Calculated properties

At the r2SCAN level, BrCrS4Sb2 in C2/m shows a bulk modulus of 29 GPa.
According to r2SCAN, intermetallic MoFe2Pt3 in P4/mmm has a bulk modulus of 238 GPa.